Q: What does DFT-r2SCAN give for Ba2In7Ga (space group P-4m2)?
A: The mean net atomic charge of Ba from Bader analysis is 1.27 e, the mean net atomic charge of In from Bader analysis is -0.31 e and the mean net atomic charge of Ga from Bader analysis is -0.36 e.

Task: estimate the DFT-r2SCAN result for CaNiRuGa2 (space group I-4m2).
Answer: mean net atomic charge of Ca from Bader analysis 1.43 e, mean net atomic charge of Ni from Bader analysis -0.39 e, mean net atomic charge of Ru from Bader analysis -0.76 e and mean net atomic charge of Ga from Bader analysis -0.14 e

Task: estimate the DFT-r2SCAN result for Ti3AuN (space group Cmcm).
Answer: mean net atomic charge of Ti from Bader analysis 1.34 e, mean net atomic charge of Au from Bader analysis -2.06 e and mean net atomic charge of N from Bader analysis -1.97 e

Q: What does DFT-r2SCAN give for RhPSe (space group Pbca)?
A: The mean net atomic charge of Rh from Bader analysis is 0.12 e, the mean net atomic charge of P from Bader analysis is 0.17 e and the mean net atomic charge of Se from Bader analysis is -0.30 e.

Q: What does r2SCAN+U give for Mo2P4O15 (space group P21/c)?
A: The mean net atomic charge of Mo from Bader analysis is 2.73 e, the mean net atomic charge of P from Bader analysis is 3.92 e and the mean net atomic charge of O from Bader analysis is -1.41 e.

Q: What does DFT-r2SCAN give for Mg3SiO4F2 (space group Pnma)?
A: The mean net atomic charge of Mg from Bader analysis is 1.78 e, the mean net atomic charge of Si from Bader analysis is 3.30 e, the mean net atomic charge of O from Bader analysis is -1.70 e and the mean net atomic charge of F from Bader analysis is -0.91 e.

Task: estimate the r2SCAN+rVV10 result for Ba2NpSnS6 (space group P21/c).
Answer: mean net atomic charge of Ba from Bader analysis 1.52 e, mean net atomic charge of Np from Bader analysis 1.99 e, mean net atomic charge of Sn from Bader analysis 1.74 e and mean net atomic charge of S from Bader analysis -1.13 e

Task: estimate the r2SCAN+rVV10 result for C2H4N4S (space group P21/c).
Answer: mean net atomic charge of C from Bader analysis 1.36 e, mean net atomic charge of H from Bader analysis 0.48 e, mean net atomic charge of N from Bader analysis -1.32 e and mean net atomic charge of S from Bader analysis 0.65 e

Task: estimate the DFT-r2SCAN result for ScCo2Ga3 (space group Cmcm).
Answer: mean net atomic charge of Sc from Bader analysis 1.54 e, mean net atomic charge of Co from Bader analysis -0.62 e and mean net atomic charge of Ga from Bader analysis -0.10 e

Task: estimate the r2SCAN+rVV10 result for Ba2AuP2 (space group C2/m).
Answer: mean net atomic charge of Ba from Bader analysis 1.31 e, mean net atomic charge of Au from Bader analysis -0.55 e and mean net atomic charge of P from Bader analysis -1.03 e

Task: estimate the r2SCAN+rVV10 result for Rb4AgAuAs2 (space group C2/m).
Answer: mean net atomic charge of Rb from Bader analysis 0.73 e, mean net atomic charge of Ag from Bader analysis -0.19 e, mean net atomic charge of Au from Bader analysis -0.60 e and mean net atomic charge of As from Bader analysis -1.07 e

Task: estimate the DFT-r2SCAN result for PdAu7In4 (space group P-1).
Answer: mean net atomic charge of Pd from Bader analysis -0.27 e, mean net atomic charge of Au from Bader analysis -0.44 e and mean net atomic charge of In from Bader analysis 0.83 e